V2NiPtSi2 [Pmn21] / r²SCAN / net magnetic moment 0.01 μB per formula unit
(CH₃Cl)₂(Cl₂) [No. 2] / rev-vdW-DF2 / net magnetic moment 0.00 μB per formula unit
CaB₂C₁₆ [No. 8] / r²SCAN / net magnetic moment 0.00 μB per formula unit
Mo₂WN₃ [No. 8] / r²SCAN / net magnetic moment 0.00 μB per formula unit
Al₆IrPr [No. 123] / r²SCAN (remark: 4f moments left out) / net magnetic moment 0.00 μB per formula unit
MoAg₂Br₆ [No. 148] / OFR2 / net magnetic moment 2.00 μB per formula unit
La₂GdO₄Cl [No. 123] / SOGGA (remark: other calculations of this phase find no net moment) / net magnetic moment 7.00 μB per formula unit
ZnRh₆Ni₈ [No. 2] / r²SCAN / net magnetic moment 11.27 μB per formula unit
Cu2MoO4 [C2/c] / r²SCAN+rVV10 / net magnetic moment 0.00 μB per formula unit
GaTaIr₂ [No. 139] / PBEsol / net magnetic moment 0.00 μB per formula unit
BiAgCs₂Cl₆ double perovskite [No. 225] / r²SCAN+rVV10 / net magnetic moment 0.00 μB per formula unit
Bi₂Mg [No. 12] / r²SCAN+rVV10 / net magnetic moment 0.00 μB per formula unit